First-principles data

HSE06 gives Cs2PdP2 (No. 63) a calculated smallest valence-to-conduction band separation at the same k-point of 1.93 eV.